With revPBE0, we obtain for VCdCaO4 [Cm, No. 8] (remark: another spin order may be lower) a net moment of 1.00 μB/formula unit.